Simulation summary

crystal	symmetry	theory	largest site-resolved magnetic moment [Bohr magnetons]	magnetisation μ0M [T]	Fermi-level spin polarization magnitude [%]	min(E_non-FM) − EFM [meV per magnetic atom]
ScMn6Si6	No. 191	r2SCAN meta-GGA	2.20	0.00	0.00	-11